First-principles data

r2SCAN+rVV10 gives CaSnTeO6 in P312, no. 149 a total spin moment per formula unit of 0.00 μB.

DFT-PBE predicts that Ba2Zr2Co3O8 in I4/mmm, no. 139 (remark: another spin order may be lower) has a total spin moment per formula unit of 3.69 μB.

DFT (r2SCAN) predicts that Sr6BiAl(BO3)6 in R-3, no. 148 has a total spin moment per formula unit of 0.00 μB.

RPBE predicts that MnCdO2 in P4/mmm, no. 123 (remark: not the ground state) has a total spin moment per formula unit of 4.97 μB.

rev-vdW-DF2 gives OsTe2 in Pnnm, no. 58 a total spin moment per formula unit of 0.00 μB.

DFT (r2SCAN) predicts that Ba3Cu2F12 in Pnnm, no. 58 has a total spin moment per formula unit of 0.00 μB.

DFT (r2SCAN) gives CrSCl in Pmmn a total spin moment per formula unit of 3.0 μB.

TM gives WVTe4 in R3m (remark: another spin order may be lower) a total spin moment per formula unit of 0.95 μB.

DFT (r2SCAN) gives CaY2Co in R3m a total spin moment per formula unit of 0.00 μB.

r2SCAN+rVV10 gives NiHfTe4 in P63/mmc, no. 194 a total spin moment per formula unit of 0.00 μB.

DFT (r2SCAN) predicts that LaAl in Cmcm, no. 63 has a total spin moment per formula unit of 0.00 μB.

HSEsol gives WZ AlAs a total spin moment per formula unit of 0.00 μB.

DFT (r2SCAN) gives Sc3VO6 in R3, no. 146 (remark: another spin order may be lower) a total spin moment per formula unit of 2.0 μB.

DFT (r2SCAN) gives ScNiGa2 in Cmcm, no. 63 a total spin moment per formula unit of 0.00 μB.

r2SCAN+rVV10 predicts that K2NiF4-type Sr2TiO4 has a total spin moment per formula unit of 0.00 μB.

PBEsol+U predicts that Cs2MnBr6 in Fm-3m, no. 225 (remark: other calculations of this phase find no net moment) has a total spin moment per formula unit of 3.00 μB.